First-principles data

When ZrAs2O7 in C2/c is calculated with DFT (r2SCAN), the E above hull is 0.0 meV per atom, the atomisation energy per atom is 5.18 eV per atom and the density is 4.11 g/cm^3.
We ran r²SCAN+rVV10 on Cs3Cu2I5 in Pnma, #62 and found that its E above hull is 0.0 meV per atom, its atomisation energy per atom is 2.95 eV per atom, its density is 4.67 g/cm^3 and its DFT+SOC formation energy is -1.150 eV per atom.